{"formula": "Ba4Zn3Bi8", "sg": "P-4m2", "xc": "r2SCAN+rVV10", "energy above the ground-state hull [meV atom⁻¹]": 65, "cohesive energy [eV atom⁻¹]": 2.89, "DOS at the Fermi level [per eV per atom]": 0.45, "bare Sommerfeld coefficient [mJ/(mol K²)]": 16.1, "theoretical density [g/cm^3]": 8.04, "formation energy per atom including spin-orbit coupling [eV atom⁻¹]": -0.616}
{"formula": "Co1 Fe3 V1 Zr1", "sg": "R3m, rhombohedral", "xc": "PBEsol+DMFT", "coefficient of the T-linear term in the electronic heat capacity [mJ/(mol K²)]": 39.876}
{"formula": "DyTiGe", "case": "(001) film, about 8 Å thick", "xc": "PBEsol+DMFT", "coefficient of the T-linear term in the electronic heat capacity [mJ/(mol K²)]": 8.220}
{"formula": "Au1 Ir1 Rh1 Zn3 Zr3", "sg": "P-6, hexagonal", "xc": "r2SCAN", "energy above the ground-state hull [meV atom⁻¹]": 12, "cohesive energy [eV atom⁻¹]": 4.85, "DOS at the Fermi level [per eV per atom]": 0.55, "bare Sommerfeld coefficient [mJ/(mol K²)]": 11.70, "theoretical density [g/cm^3]": 10.29, "formation energy per atom including spin-orbit coupling [eV atom⁻¹]": -0.691}
{"formula": "Rh1 Ru2 Y3", "sg": "P4/mmm, tetragonal", "xc": "r2SCAN", "energy above the ground-state hull [meV atom⁻¹]": 12, "cohesive energy [eV atom⁻¹]": 5.57, "DOS at the Fermi level [per eV per atom]": 0.50, "bare Sommerfeld coefficient [mJ/(mol K²)]": 7.14, "theoretical density [g/cm^3]": 8.07}
{"formula": "Ca2 Li1 Si3", "sg": "Pnnm, orthorhombic", "xc": "r2SCAN", "energy above the ground-state hull [meV atom⁻¹]": 0.0, "cohesive energy [eV atom⁻¹]": 3.81, "DOS at the Fermi level [per eV per atom]": 0.17, "bare Sommerfeld coefficient [mJ/(mol K²)]": 2.46, "theoretical density [g/cm^3]": 2.21}
{"formula": "Bi1 Hf1 Rh1", "sg": "F-43m, cubic", "xc": "r2SCAN", "lowest q = 0 optical phonon frequency ν_opt (minus sign if imaginary) [cm^-1]": 135.5, "directionally averaged linear coefficient of thermal expansion (CTE) at 300 K [ppm/°C]": 7.698, "Grüneisen constant γ at 300 K": 1.744, "C_p at 300 K [J/(mol K)]": 72.93, "absolute entropy at 298.15 K [J/(mol K)]": 114.54}
{"formula": "RuPdZnGa", "sg": "F-43m", "xc": "PBEsol+DMFT", "coefficient of the T-linear term in the electronic heat capacity [mJ/(mol K²)]": 3.980}